DFT results

## IrCo2CuAl2 (P-4m2)
PET-OMat-S (machine-learned potential) results
cell volume (12 atoms): 186.9 Å³

## Mg4Ni3Ga2O10 (C2)
DFT-HSE06 results
volume of the unit cell: 362.9 Å³
number of atoms in the cell: 38

## Sr5Ga3TiTa3O18 (P3)
DFT-r2SCAN results
conventional cell volume (30 atoms): 369.3 Å³

## Al3BP3As (Pmm2)
GFN1-xTB (tight binding) results
unit-cell volume (8 atoms): 151.1 Å³

## Cs2Se2O7 (P21)
DFT-r2SCAN results
unit cell volume: 437.1 Å³
number of atoms in the cell: 22

## Rb2Tl2Al3F13 (P2/m)
r2SCAN+rVV10 results
unit cell volume: 313.8 Å³
number of atoms in the cell: 20

## SrZn2Sb2 (P-3m1)
DFT-r2SCAN results
unit cell volume (Z = 1): 136.1 Å³

## Ni8C (C2/m)
DFT-PBEsol results
conventional cell volume: 725.0 Å³
number of atoms in the cell: 72

## Ta2WTc (Fm-3m)
DFT-r2SCAN results
conventional cell volume: 261.6 Å³
number of atoms in the cell: 16

## Zr2TiRh3 (P4/mmm)
DFT-r2SCAN results
unit cell volume (6 atoms): 99.54 Å³
volume per atom: 16.59 Å³

## HfTaSi4C6 (Cm)
DFT-r2SCAN results
unit cell volume: 282.5 Å³
number of atoms in the cell: 24
volume per atom: 11.77 Å³

## chromium aluminium carbide (C2/m)
DFT-PBEsol results
unit cell volume (Z = 2): 87.76 Å³

## NaCu2InI6 (C2/m)
r2SCAN+rVV10 results
volume of the unit cell: 651.2 Å³
number of formula units Z: 2

## rock-salt barium monoselenide
PET-OMAD-S (machine-learned potential) results
unit cell volume (8 atoms): 282.5 Å³

## Ruddlesden–Popper Sr3Ti2O7 (I4/mmm)
DFT (LDA) results
unit cell volume (Z = 2): 296.2 Å³

## Cs2TaBr2I4 (C2/m)
DFT-PBEsol results
volume of the unit cell: 696.1 Å³
number of formula units Z: 2
volume per atom: 38.67 Å³